Computed values

When ScHf3Zr2CuTe2 [Amm2] is calculated with r2SCAN+rVV10, the calculated band gap Eg is 0.00 eV.
When Al2BiSb [I-42d] (T/K = 300) is calculated with r2SCAN+rVV10, the frequency ω at which the normalized cumulative κL of 100 nm grains reaches 50% is 56 cm^-1 and the frequency ω at which the normalized cumulative κL of 100 nm grains reaches 90% is 111 cm^-1.
When a (110) film of La2AuCu (about 8 Å thick (on the ordered crystal's own axes), with Hg for the outermost Au) is calculated with mBEEF, the near-Fermi-level density of states (DOS, window half-width ≈ 0.2 eV) is 0.812 states/eV per atom.
When Chevrel-phase Mo3Se4 is calculated with r²SCAN, the mean Bader basin volume V_Bader of Mo is 14.0 Å³ and the mean Bader basin volume V_Bader of Se is 28.3 Å³.
When Nb8Mn [I4/mmm] is calculated with r²SCAN, the atomic volume is 17.5 Å³ per atom.
When ordered In0.5Al0.5F3 [R-3] is calculated with r²SCAN, the NN Al–F separation is 1.81 Å and the NN In–F separation is 2.08 Å.
When a substitutional titanium impurity at the scandium site (TiSc) in ScSnTe [P4/nmm] (1 in every 8 substituted) is calculated with GGA-PBEsol, the near-Fermi-level density of states (DOS, window half-width ≈ 0.4 eV) is 0.471 states/eV per atom.
When Si2C3 [C2/m] (uniaxial strain ε = +2% along [100]) is calculated with GFN1-xTB (tight binding), the conduction-band effective mass is 1.12 m_0.
When C19H25NO8 [P1] is calculated with r²SCAN, the bandgap (r2SCAN, SOC not included) is 3.41 eV.
When the neutral silicon vacancy (VSi) (8-fold site) in Zr5Si4 [P6_3/mcm] (36-atom simulation cell) is calculated with r²SCAN, the avg. 1NN radial relaxation around the defect (+ outward, − inward) is -0.030 Å and the largest atomic shift in the host crystal is 0.054 Å.
We ran r2SCAN+rVV10 on C26H39Cl2DyN2O4 [C2] and found that its hole eff. mass (b direction) is 33 m_0.
We ran GGA-PBEsol on Rh2In3 [P-3m1] (uniaxial strain ε = -2.4% along [0001]) and found that its lowest zone-centre optic mode frequency (negative when imaginary) is 103.3 cm^-1.